Simulation summary

[r2SCAN] Ag5BiO4 (P2_1/c, monoclinic): number of electrons in occupied 4d states per Ag atom = 9.7, occupied Ag 4d band centre relative to the VBM = -3.29 eV, number of electrons in occupied 6s states per Bi atom = 1.7, occupied Bi 6s band centre relative to the VBM = -8.79 eV, number of electrons in occupied 6p states per Bi atom = 1.4, occupied Bi 6p band centre relative to the VBM = -4.27 eV